With HSE06+D3, we obtain for zinc-blende GeSi a volume per atom of 20.7 A^3/atom.
Calculations on Ba8PdAu2P in P2/m with r2SCAN meta-GGA yield a volume per atom of 47.6 A^3/atom.